First-principles data

[r2SCAN] CrMn2Pt (I4/mmm): distance to the convex hull = 0.0 meV per atom, cohesive energy (E_coh) = 4.35 eV/atom, electronic density of states at the Fermi level N(EF) = 0.41 per eV per atom, unrenormalised electronic heat capacity coefficient = 3.88 mJ/(mol K²), ρ = 10.13 g/cm³, spin-orbit-corrected formation energy per atom = -0.436 eV/atom
[r2SCAN] Au5Sn: volume change on formation from the elements = -4.27 %, energy of formation ΔEf = -16.14 kJ/mol, ΔE vs. competing phases = 21.0 kJ/mol, Young's modulus of elasticity = 48.6 GPa, bulk modulus of elasticity = 130 GPa, modulus of rigidity = 17 GPa
[PBEsol+DMFT] NiCoC2 (Pm): Sommerfeld constant = 9.180 mJ/(mol K²)
[r2SCAN] Zn5Pt4Pd (P4/mmm): distance to the convex hull = 3 meV per atom, cohesive energy (E_coh) = 4.05 eV/atom, electronic density of states at the Fermi level N(EF) = 0.20 per eV per atom, unrenormalised electronic heat capacity coefficient = 4.8 mJ/(mol K²), ρ = 14.3 g/cm³, spin-orbit-corrected formation energy per atom = -0.600 eV/atom
[r2SCAN+rVV10] amorphous Hf0.57Nb0.23Ti0.2O2.115 (remark: a learned potential made the glass): S_vib(300 K) = 2.32 k_B per atom, ZPE = 70.5 meV per atom
[a learned potential, quasi-harmonic to first order, at constant pressure, on a structure that the potential relaxed and DFT didn't] HfSi2 (P6_222): Cp at 300 K (MLIP) = 69.0 J/(mol K) [measured: HfSi2 (Cmcm): heat capacity = 66.53 J/(mol K) (298.15 K)]
[r2SCAN] 2H-GaAgO2: vibrational entropy at 50 K = 7.6 J/(mol K), vibrational entropy at 100 K = 24.8 J/(mol K), vibrational entropy at 200 K = 59.2 J/(mol K), vibrational entropy at 298 K = 88.0 J/(mol K), vibrational entropy at 600 K = 149.2 J/(mol K), vibrational entropy at 1000 K = 198.0 J/(mol K)
[r2SCAN+rVV10] Bi2Se2S (R3m): vibrational entropy at 50 K = 38.5 J/(mol K), vibrational entropy at 100 K = 93.0 J/(mol K), vibrational entropy at 200 K = 168.0 J/(mol K), vibrational entropy at 298 K = 215.5 J/(mol K), vibrational entropy at 600 K = 301.0 J/(mol K), vibrational entropy at 1000 K = 364.5 J/(mol K)
[r2SCAN+DMFT at 600 K with a fixed double counting] FeSc2 (P-1): percentage of magnetic-ion-derived states at the poorer edge of the DMFT gap Eg, reported as 0 if Eg is zero or set by a wide band = 0.00 %, electronic heat capacity coefficient by DMFT = 8.4 mJ/(mol K²)
[r2SCAN] PdNiSi (P-62m): distance to the convex hull = 41 meV per atom, cohesive energy (E_coh) = 5.08 eV/atom, electronic density of states at the Fermi level N(EF) = 0.23 per eV per atom, unrenormalised electronic heat capacity coefficient = 1.65 mJ/(mol K²), ρ = 8.60 g/cm³
[r2SCAN] CuNiHf (Cmcm): distance to the convex hull = 0.0 meV per atom, cohesive energy (E_coh) = 5.35 eV/atom, electronic density of states at the Fermi level N(EF) = 0.46 per eV per atom, unrenormalised electronic heat capacity coefficient = 3.27 mJ/(mol K²), ρ = 11.58 g/cm³, spin-orbit-corrected formation energy per atom = -0.379 eV/atom
[r2SCAN] Fe2Rh5Ga (Pbam): distance to the convex hull = 49 meV per atom, cohesive energy (E_coh) = 5.21 eV/atom, electronic density of states at the Fermi level N(EF) = 0.56 per eV per atom, unrenormalised electronic heat capacity coefficient = 10.56 mJ/(mol K²), ρ = 10.65 g/cm³
[r2SCAN+rVV10] amorphous Si0.09C0.6O0.08H0.23 (2.259 g/cm3) (remark: a learned potential made the glass): S_vib(300 K) = 0.814 k_B per atom, ZPE = 185 meV per atom
[r2SCAN] Mn3Te4 (C2/m): distance to the convex hull = 46 meV per atom, cohesive energy (E_coh) = 3.16 eV/atom, electronic density of states at the Fermi level N(EF) = 0.40 per eV per atom, unrenormalised electronic heat capacity coefficient = 6.58 mJ/(mol K²), ρ = 6.09 g/cm³, spin-orbit-corrected formation energy per atom = -0.470 eV/atom
[PBEsol+DMFT] YRuSn2 (Cmcm), (001) surface, 3.7 Å film: Sommerfeld constant = 14.140 mJ/(mol K²)
[r2SCAN] GaAuBa (P2_13): constant-volume heat capacity at 50 K = 42.6 J/(mol K), constant-volume heat capacity at 100 K = 61.8 J/(mol K), constant-volume heat capacity at 200 K = 70.8 J/(mol K), constant-volume heat capacity at 298 K = 72.9 J/(mol K), constant-volume heat capacity at 600 K = 74.4 J/(mol K), constant-volume heat capacity at 1000 K = 74.7 J/(mol K)
[r2SCAN] YCu3Al2 (P6/mmm): distance to the convex hull = 62 meV per atom, cohesive energy (E_coh) = 4.21 eV/atom, electronic density of states at the Fermi level N(EF) = 0.43 per eV per atom, unrenormalised electronic heat capacity coefficient = 6.06 mJ/(mol K²), ρ = 5.87 g/cm³
[r2SCAN] ordered TiGe0.25Si1.75 (I2_12_12_1): vibrational entropy at 50 K = 1.5 J/(mol K), vibrational entropy at 100 K = 11.7 J/(mol K), vibrational entropy at 200 K = 40.8 J/(mol K), vibrational entropy at 298 K = 64.8 J/(mol K), vibrational entropy at 600 K = 113.4 J/(mol K), vibrational entropy at 1000 K = 150.6 J/(mol K)
[PBEsol+DMFT] Al2Fe3Ge (P-3m1): Sommerfeld constant = 23.766 mJ/(mol K²)
[r2SCAN, quasi-harmonic to first order, at constant pressure, with the electrons' part, if any] Zn6Nd2Ge3 (P-62m): r2SCAN isobaric heat capacity at 300 K = 272 J/(mol K)
[r2SCAN+rVV10] amorphous Ge0.23Se0.53S0.24 (remark: a learned potential made the glass): S_vib(300 K) = 4.55 k_B per atom, ZPE = 32.6 meV per atom
[r2SCAN+U] VCoO4 (Cmcm): constant-volume heat capacity at 50 K = 7.2 J/(mol K), constant-volume heat capacity at 100 K = 30.0 J/(mol K), constant-volume heat capacity at 200 K = 75.0 J/(mol K), constant-volume heat capacity at 298 K = 102.0 J/(mol K), constant-volume heat capacity at 600 K = 133.2 J/(mol K), constant-volume heat capacity at 1000 K = 143.4 J/(mol K)
[r2SCAN] Al2Ni4ZrSc (P-6m2): distance to the convex hull = 22 meV per atom, cohesive energy (E_coh) = 5.05 eV/atom, electronic density of states at the Fermi level N(EF) = 0.81 per eV per atom, unrenormalised electronic heat capacity coefficient = 15.20 mJ/(mol K²), ρ = 6.12 g/cm³
[r2SCAN] ZnCuPdY (R3m): distance to the convex hull = 78 meV per atom, cohesive energy (E_coh) = 3.91 eV/atom, electronic density of states at the Fermi level N(EF) = 0.51 per eV per atom, unrenormalised electronic heat capacity coefficient = 4.80 mJ/(mol K²), ρ = 7.45 g/cm³
[PBEsol+DMFT] Al4RuCuCo6 (I4mm): Sommerfeld constant = 134.3 mJ/(mol K²)
[r2SCAN] Pt15Mn4Zr (P4/mmm): distance to the convex hull = 4 meV per atom, cohesive energy (E_coh) = 5.83 eV/atom, electronic density of states at the Fermi level N(EF) = 0.70 per eV per atom, unrenormalised electronic heat capacity coefficient = 32.8 mJ/(mol K²), ρ = 17.66 g/cm³, spin-orbit-corrected formation energy per atom = -0.610 eV/atom
[r2SCAN+U+rVV10, harmonic, at constant volume] BeCo2O4 (Fd-3m): phonon heat capacity at 298 K in the harmonic approximation (r2SCAN+U) = 106.4 J/(mol K)
[PBEsol] HfZrO4 (Pmn21): lowest zone-center optical phonon frequency (negative if imaginary) = 90.05 cm-1, mean linear expansion coefficient α at 300 K = 8.428 ×10⁻⁶ K⁻¹, Grüneisen parameter at 300 K = 2.034, constant-pressure heat capacity (Cp) at 300 K = 113.22 J/(mol K), entropy S at T = 298.15 K = 105.18 J/(mol K)
[r2SCAN] Ru5Hf3B2 (P4/mbm): distance to the convex hull = 0.0 meV per atom, cohesive energy (E_coh) = 7.03 eV/atom, electronic density of states at the Fermi level N(EF) = 0.59 per eV per atom, unrenormalised electronic heat capacity coefficient = 13.8 mJ/(mol K²), ρ = 12.7 g/cm³, spin-orbit-corrected formation energy per atom = -0.735 eV/atom
[r2SCAN] Hf3CTe (Cmcm): distance to the convex hull = 51 meV per atom, cohesive energy (E_coh) = 6.56 eV/atom, electronic density of states at the Fermi level N(EF) = 0.26 per eV per atom, unrenormalised electronic heat capacity coefficient = 3.05 mJ/(mol K²), ρ = 12.38 g/cm³, spin-orbit-corrected formation energy per atom = -0.761 eV/atom
[r2SCAN] ZnAg2Cu (Imm2): distance to the convex hull = 77 meV per atom, cohesive energy (E_coh) = 2.75 eV/atom, electronic density of states at the Fermi level N(EF) = 0.25 per eV per atom, unrenormalised electronic heat capacity coefficient = 2.40 mJ/(mol K²), ρ = 9.60 g/cm³
[r2SCAN] ZnPtRh2 (I-4m2): distance to the convex hull = 50 meV per atom, cohesive energy (E_coh) = 4.77 eV/atom, electronic density of states at the Fermi level N(EF) = 0.79 per eV per atom, unrenormalised electronic heat capacity coefficient = 7.40 mJ/(mol K²), ρ = 13.83 g/cm³, spin-orbit-corrected formation energy per atom = -0.261 eV/atom